First-principles data

According to r2SCAN meta-GGA, VPd4Pt in P2/m, No. 10 has an energy above hull of 44 meV/atom, a cohesive energy of 4.70 eV/atom, a states at Fermi level of 0.82 per eV per atom, an unenhanced Sommerfeld coefficient of 11.64 mJ/(mol K²), a density of 12.6 g/cm³ and a formation energy with spin-orbit coupling of -0.237 eV/atom.
According to r2SCAN meta-GGA, AgAu2Zn in Immm, No. 71 has an energy above hull of 37 meV/atom, a cohesive energy of 2.92 eV/atom, a states at Fermi level of 0.29 per eV per atom, an unenhanced Sommerfeld coefficient of 2.72 mJ/(mol K²), a density of 14.15 g/cm³ and a formation energy with spin-orbit coupling of -0.130 eV/atom.
At the PBEsol+DMFT level, MoCuPt in I4mm shows an electronic heat capacity coefficient γ of 3.921 mJ/(mol K²).
At the r2SCAN meta-GGA level, orthorhombic Sc2Mo3O12 shows a vibrational entropy (50 K) of 42 J/(mol K), a vibrational entropy (100 K) of 117 J/(mol K), a vibrational entropy (200 K) of 262 J/(mol K), a vibrational entropy (298 K) of 377 J/(mol K), a vibrational entropy (600 K) of 622 J/(mol K) and a vibrational entropy (1000 K) of 826 J/(mol K).
According to r2SCAN meta-GGA, wurtzite-derived BeSiN2 has a vibrational entropy (50 K) of 0.4 J/(mol K), a vibrational entropy (100 K) of 2.0 J/(mol K), a vibrational entropy (200 K) of 12.8 J/(mol K), a vibrational entropy (298 K) of 28.4 J/(mol K), a vibrational entropy (600 K) of 75.2 J/(mol K) and a vibrational entropy (1000 K) of 120.4 J/(mol K).
According to PET-OMAD-S (machine-learned potential), KCuTe in P63/mmc, No. 194 has a lowest optical phonon at the zone centre (negative if imaginary) of 39.34 cm⁻¹, a mean linear thermal expansion coefficient at 300 K of 24.90 10⁻⁶/K, a thermal expansion coefficient across the c axis at 300 K of 11.52 10⁻⁶/K, a thermal expansion coefficient along the c axis at 300 K of 51.66 10⁻⁶/K, a mean Grüneisen parameter at 300 K of 1.361 and a heat capacity at constant pressure at 300 K of 75.03 J/(mol K).
According to r2SCAN meta-GGA, Sc2Ga3Sn3 in Pmmm has an energy above hull of 109 meV/atom, a cohesive energy of 3.63 eV/atom, a states at Fermi level of 0.42 per eV per atom, an unenhanced Sommerfeld coefficient of 8.00 mJ/(mol K²), a density of 6.54 g/cm³ and a formation energy with spin-orbit coupling of -0.331 eV/atom.
At the r2SCAN meta-GGA level, Zn2SnO4 in P4122, No. 91 shows a vibrational entropy (50 K) of 8.4 J/(mol K), a vibrational entropy (100 K) of 34.3 J/(mol K), a vibrational entropy (200 K) of 91.0 J/(mol K), a vibrational entropy (298 K) of 140.7 J/(mol K), a vibrational entropy (600 K) of 247.1 J/(mol K) and a vibrational entropy (1000 K) of 332.5 J/(mol K).